Computed values

formula, space group, method, conventional cell volume [Å³], number of atoms in the cell
ZrHf2SSe5, "Cm, no. 8", r2SCAN+D3(BJ), 446.6, 18